ZnInGaTe4 (space group I-4) was studied in perturbation theory (r2SCAN), where its electronic permittivity, as AMSET was given it equals 8.8.
chalcopyrite ZnGeP2 (space group I-42d) was studied in perturbation theory (r2SCAN), where its electronic permittivity, as AMSET was given it equals 10.5.
BaSiP2 (space group C2/c) was studied in perturbation theory (r2SCAN), where its electronic permittivity, as AMSET was given it equals 8.3.